PET-MAD-S 1.6 (machine-learned potential) run on TlAlF4 in C2/c finished: conventional cell volume = 326.0 Å³, number of formula units Z = 4, volume per atom = 13.58 Å³
PBEsol run on c-BN finished: cell volume V (8 atoms) = 46.95 Å³, volume per atom = 5.869 Å³
SG4 run on B2AsSb in R3m finished: volume of the conventional unit cell (hexagonal axes) = 187.7 Å³, number of formula units Z = 3, volume per atom = 15.64 Å³
r2SCAN+rVV10 run on CuClF in Pmmn finished: conventional cell volume = 104.2 Å³, number of formula units Z = 2
PBEsol run on RbNaZnO2 in C2/m finished: unit-cell volume = 314.2 Å³, number of formula units Z = 4
PBEsol run on BaCaSnBiO6 in F-43m finished: unit cell volume = 597.6 Å³, number of formula units Z = 4, volume per atom = 14.94 Å³
PBEsol run on CoAl2Si2 in C2/m finished: unit cell volume = 278.9 Å³, number of atoms in the cell = 20, volume per atom = 13.95 Å³
r²SCAN run on LaMn2As2 in I4/mmm finished: cell volume (10 atoms) = 204.9 Å³